Computed values

Fe2O(PO4) (space group I41md) by r2SCAN+U -> total spin moment 0.00 μB/formula unit
CeNi2Si3 (space group I4/mmm) by r2SCAN meta-GGA -> total spin moment 0.00 μB/formula unit